{"formula": "rhombohedral InGa4P3As2", "sg": "R3m", "xc": "LDA", "unit cell volume (hexagonal axes) [Å³]": 651.4, "number of formula units Z": 3}
{"formula": "monoclinic K2Zn2O3 (potassium zinc oxide)", "sg": "C2/m", "xc": "r2SCAN", "unit cell volume [Å³]": 210.4, "number of formula units Z": 2}
{"formula": "Cd3ZnSe4", "sg": "I-42m", "xc": "PBEsol", "unit cell volume [Å³]": 424.7, "number of formula units Z": 2}
{"formula": "Li4NI", "sg": "R-3m", "xc": "PET-MAD-S 1.6 (machine-learned potential)", "unit cell volume (hexagonal axes) [Å³]": 281.8, "number of formula units Z": 3}
{"formula": "Cd4SnSe5", "sg": "I4/mmm", "xc": "r2SCAN", "unit cell volume [Å³]": 475.3, "number of formula units Z": 2, "volume per atom [Å³]": 23.76}
{"formula": "orthorhombic HfWV2O8 (hafnium tungsten vanadium oxide)", "sg": "Pmmm", "xc": "MACE-MPA-0 (machine-learned potential)", "unit cell volume [Å³]": 140.2, "number of atoms in the cell": 12, "volume per atom [Å³]": 11.69}
{"formula": "hexagonal yttrium fluorocarbonate", "sg": "P-62m", "xc": "r2SCAN", "unit cell volume (18 atoms) [Å³]": 194.6}
{"formula": "CsClF", "sg": "I4/mmm", "xc": "HSE06", "unit cell volume (12 atoms) [Å³]": 356.6}